Computed values

[r2SCAN+rVV10] 6R-PbI2 (R-3m), at 300 K: median speed (heat carriers along the worst direction) = 0.75 km/s, median lifetime (heat carriers along the worst direction) = 20 ps